DFT results

With r2SCAN+U, we obtain for CaFeLaO₆Sb (P1, No. 1) a formation energy of -2.62 eV per atom.
With DFT (r2SCAN), we obtain for tetragonal OSZr an electronic permittivity by r2SCAN of 9.23.
Calculations on Li2CoRh2O6 (C2/m) with r2SCAN+U yield an energy above hull of 49 meV/atom and a density of 5.80 g/cm³.
With r2SCAN with HSE06 band edges, we obtain for an oxygen-site vacancy in Lu₃O₆Sc (R3̄, No. 148) (site 18f at 0.03 0.21 0.4) a transition level above valence band (+2/+1) of 2.92 eV, a transition level below conduction band (+2/+1) of 3.03 eV, a transition level above valence band (+1/0) of 3.96 eV, a transition level below conduction band (+1/0) of 1.99 eV, a transition level above valence band (0/-1) of 5.61 eV and a transition level below conduction band (0/-1) of 0.34 eV.
Calculations on silver on the mercury site in Ag₄Ge₂HgS₇ (Cc, No. 9) (in the growth that favours it most) with r2SCAN with HSE06 band edges yield a formation energy with Fermi level in mid gap of -0.04 eV.
Calculations on a MoSeS/Bi₂Se₃ van der Waals heterostructure with r2SCAN+rVV10 yield a binding energy of 15.22 meV/Å² and a spacing of 3.382 Å.
Calculations on GdTe₃ (Cmcm, No. 63) with r2SCAN+rVV10 yield an exfoliation energy of 23.0 meV/Å², an exfoliation energy of 54 meV/atom, a layer states at Fermi level of 0.17 per eV per atom, a layer work function of 5.00 eV and a layer thickness between outermost nuclei of 9.19 Å.
With DFT (LDA), we obtain for ordered HgS₀.₆Te₀.₄ (I4̄m2, No. 119) a bulk modulus of 56 GPa.
With DFT (r2SCAN), we obtain for FeGa₃Sc₈ (P6₃mc, No. 186) a resistivity times mean free path along worst axis of 63.7 ×10⁻¹⁶ Ω m² and a spin polarisation of current of -24 %.
With r2SCAN+rVV10, we obtain for Rb3La2PuSe6 (C2/m) a site moments (Pu) of 4.84 μB.
With RPA@r2SCAN, we obtain for ordered Hf₀.₅Ti₀.₅WSi₂ (Pmmm, No. 47) a formation energy of -0.10 eV per atom.
With HISS, we obtain for the (100) surface of PtNi6Zn2 (C2/m) (3.8 Å film) a net magnetic moment of 0.63 μB per atom.
With DFT (r2SCAN), we obtain for As₄Cu₄La₃O₂ (I4/mmm, No. 139) a plasma frequency of 2.55 eV, a rms Fermi velocity of 4.68 ×10⁵ m/s, a resistivity times mean free path of 38.2 ×10⁻¹⁶ Ω m², a lowest plasma frequency of 0.57 eV, a highest plasma frequency of 3.10 eV and a resistivity times mean free path along best axis of 26.2 ×10⁻¹⁶ Ω m².
With r2SCAN with HSE06 band edges, we obtain for F on Se's site in chalcopyrite CuBSe2 (I-42d) a unpaired electrons (charge +1) of 0.00, a unpaired electrons (charge -1) of 0.00 and a unpaired electrons (charge -2) of 1.
Calculations on CuMnTe₃Y (Cmcm, No. 63) with r2SCAN+rVV10 yield a field gradient Vzz (Y) of -1.08 ×10²¹ V/m², a field gradient's asymmetry (Y) of 0.98, a field gradient Vzz (Cu) of 1.02 ×10²¹ V/m², a field gradient's asymmetry (Cu) of 0.88, a quadrupole coupling size (Cu) of 5.42 MHz and a highest NQR line (Cu) of 3.04 MHz.
Calculations on Ag₂Co₂Sn₃ (Amm2, No. 38) with DFT-PBEsol yield a net magnetic moment of 0.18 μB per atom.
Calculations on an oxygen-site vacancy in O₄WZn (P2/c, No. 13) (site 4g at 0.28 0.39 0.06, in the growth that favours it most) with r2SCAN with HSE06 band edges (remark: further charges may be stable) yield a formation energy with Fermi level in mid gap of -0.05 eV.
With DFT (r2SCAN), we obtain for Ho3TaO7 (C2221) a volume of 13.1 Å³ per atom.
With hybrid DFT (HSE06), we obtain for N on O's site next to N on O's site in anatase TiO2 (I41/amd) (remark: N_O–N_O(+6) may not be converged; a level of N_O–N_O may be missing) a transition level above valence band (+6/+4) of 1.27 eV and a transition level below conduction band (+6/+4) of 2.38 eV.
Calculations on P4/mmm FeNi(101) on P21/c As2Se3(010) with r2SCAN+rVV10 yield a shortest distance across of 2.30 Å and an interface dipole of -0.08 eV.
Calculations on conduction electrons in AlBaNbO₅ (C2/c, No. 15) with r2SCAN+SOC yield a Seebeck coefficient at 900 K (doping 1e+18 per cm³) of -814 μV/K, a Seebeck coefficient at 900 K (doping 1e+19 per cm³) of -616 μV/K, a Seebeck coefficient at 900 K (doping 1e+20 per cm³) of -418 μV/K and a Seebeck coefficient at 900 K (doping 1e+21 per cm³) of -220 μV/K.
With DFT (r2SCAN), we obtain for Al₆Ca₂Zn₃ (P6̄2m, No. 189) an interband ε2 (3 eV) of 20 and an interband ε2 (5 eV) of 3.9.
Calculations on ordered Cs₀.₅Rb₀.₅Cu₂Cl₂I (Pm, No. 6) with hybrid DFT (HSE06) yield a lattice constant a of 7.637 Å, a lattice constant b of 5.599 Å, a lattice constant c of 8.889 Å, a density of 4.061 g/cm³, a mean distance to the nearest neighbour of 2.586 Å and a β of the conventional cell of 110.9 °.
Calculations on FeMn₂Rh₉ (P4/mmm, No. 123) with DFT (r2SCAN) yield a net magnetic moment of 0.00 μB per atom.